r2SCAN meta-GGA gives Sr₆GaSi₂ in Immm a shear modulus of 18.0 GPa, a Young's modulus of 43.5 GPa, a Poisson ratio of 0.21, a density of 3.37 g/cm³, a hydrostatic bulk modulus of 24.8 GPa and a universal anisotropy index of 0.20. r2SCAN meta-GGA predicts that CsTaF6 in R-3m has a shear modulus of 6 GPa and a Young's modulus of 17 GPa. r²SCAN+rVV10 predicts that K₅TlBr₆ in C2/m has a shear modulus of 8.7 GPa, a Young's modulus of 22.6 GPa, a Poisson ratio of 0.30, a density of 3.46 g/cm³, a hydrostatic bulk modulus of 18.4 GPa and a universal anisotropy index of 3.5. r2SCAN meta-GGA predicts that Zr₂VMo₅N₃ in P4/mmm has a shear modulus of 139 GPa and a Young's modulus of 354 GPa. r²SCAN+U predicts that Zn₂FeAl₃O₈ in R-3m has a shear modulus of 101 GPa, a Young's modulus of 259 GPa, a Poisson ratio of 0.29, a density of 4.81 g/cm³, a hydrostatic bulk modulus of 203 GPa and a universal anisotropy index of 0.66. r2SCAN meta-GGA predicts that BaCu₂S₃ in Immm has a shear modulus of 21.5 GPa, a Young's modulus of 58.6 GPa, a Poisson ratio of 0.36, a density of 4.93 g/cm³, a hydrostatic bulk modulus of 68.1 GPa and a universal anisotropy index of 1.4. r2SCAN meta-GGA predicts that NiGa₅ in I4/mcm has a shear modulus of 52.6 GPa, a Young's modulus of 132 GPa, a Poisson ratio of 0.26, a density of 7.15 g/cm³, a hydrostatic bulk modulus of 89.4 GPa and a universal anisotropy index of 0.18. r2SCAN meta-GGA predicts that Ba₅Zn₅In in P-6m2 has a shear modulus of 13.0 GPa, a Young's modulus of 33.4 GPa, a Poisson ratio of 0.28, a density of 5.32 g/cm³, a hydrostatic bulk modulus of 25.2 GPa and a universal anisotropy index of 0.23. r²SCAN+rVV10 gives CsCdAuS₂ in Cmme a shear modulus of 10.6 GPa, a Young's modulus of 28.0 GPa, a Poisson ratio of 0.32, a density of 6.10 g/cm³, a hydrostatic bulk modulus of 25.8 GPa and a universal anisotropy index of 1.2. r2SCAN meta-GGA gives BaRh₂Sn₂ in I4/mmm a shear modulus of 34.0 GPa, a Young's modulus of 87.1 GPa, a Poisson ratio of 0.28, a density of 7.94 g/cm³, a hydrostatic bulk modulus of 62.8 GPa and a universal anisotropy index of 0.90. r2SCAN meta-GGA gives YTaFe₄ in F-43m a shear modulus of 73.4 GPa, a Young's modulus of 185 GPa, a Poisson ratio of 0.26, a density of 9.11 g/cm³, a hydrostatic bulk modulus of 131 GPa and a universal anisotropy index of 0.10. r2SCAN meta-GGA gives Na2Zn2TeO6 in C2/m a shear modulus of 46.8 GPa, a Young's modulus of 120 GPa, a Poisson ratio of 0.28, a density of 5.03 g/cm³, a hydrostatic bulk modulus of 81.4 GPa and a universal anisotropy index of 1.1. r²SCAN+rVV10 predicts that CaYCuTe₂Se in Cmcm has a shear modulus of 27.7 GPa, a Young's modulus of 70.7 GPa, a Poisson ratio of 0.27, a density of 5.63 g/cm³, a hydrostatic bulk modulus of 52.3 GPa and a universal anisotropy index of 0.47. r²SCAN+U predicts that Cs2TlCu3O3 in I-4 has a shear modulus of 7 GPa and a Young's modulus of 19 GPa. r2SCAN meta-GGA predicts that Ba₂GeO₂S₂ in P2₁/m has a shear modulus of 22.4 GPa, a Young's modulus of 57.6 GPa, a Poisson ratio of 0.28, a density of 4.66 g/cm³, a hydrostatic bulk modulus of 44.0 GPa and a universal anisotropy index of 0.40. r2SCAN meta-GGA gives GaAl₄P₅ in Imm2 a shear modulus of 52.7 GPa, a Young's modulus of 132 GPa, a Poisson ratio of 0.26, a density of 2.69 g/cm³, a hydrostatic bulk modulus of 90.1 GPa and a universal anisotropy index of 0.50. r2SCAN meta-GGA predicts that Ti₂V₃C₄ in C2/m has a shear modulus of 159 GPa, a Young's modulus of 389 GPa, a Poisson ratio of 0.22, a density of 5.33 g/cm³, a hydrostatic bulk modulus of 235 GPa and a universal anisotropy index of 0.14. r2SCAN meta-GGA predicts that Sr₂AgSc₂Ge₂VO₁₂ in I4₁/acd has a shear modulus of 57 GPa and a Young's modulus of 147 GPa. r2SCAN meta-GGA gives Ti₄CrRu₃ in P4/mmm a shear modulus of 105 GPa, a Young's modulus of 267 GPa, a Poisson ratio of 0.27, a density of 7.87 g/cm³, a hydrostatic bulk modulus of 196 GPa and a universal anisotropy index of 0.24. r2SCAN meta-GGA predicts that VNiGa in P6₃/mmc has a shear modulus of 75.2 GPa, a Young's modulus of 194 GPa, a Poisson ratio of 0.29, a density of 7.75 g/cm³, a hydrostatic bulk modulus of 155 GPa and a universal anisotropy index of 0.31. r2SCAN meta-GGA gives Cu2Au4Zn5 in P2/m a shear modulus of 37.1 GPa, a Young's modulus of 101 GPa, a Poisson ratio of 0.37, a density of 12.3 g/cm³, a hydrostatic bulk modulus of 124 GPa and a universal anisotropy index of 0.14. r2SCAN meta-GGA predicts that skutterudite iron triantimonide has a shear modulus of 51 GPa and a Young's modulus of 123 GPa. r²SCAN+rVV10 predicts that Rb₂TeSe₄ in C2/m has a shear modulus of 11.9 GPa, a Young's modulus of 30.0 GPa, a Poisson ratio of 0.26, a density of 4.57 g/cm³, a hydrostatic bulk modulus of 20.2 GPa and a universal anisotropy index of 0.92. r2SCAN meta-GGA predicts that Ti4AgZn5 in P4/mmm has a shear modulus of 61.5 GPa, a Young's modulus of 156 GPa, a Poisson ratio of 0.27, a density of 6.75 g/cm³, a hydrostatic bulk modulus of 114 GPa and a universal anisotropy index of 0.86.